DFT results

Crystal, Theory, Mean distance from the Cr site to its 6 nearest neighbours [Å]
β-Cr2P2O7, r²SCAN, 2.239